According to DFT-r2SCAN, BaLa3Ru7IrB8 (P-1, #2) has a volume of the unit cell of 614.4 Å³ and a number of atoms in the cell of 40.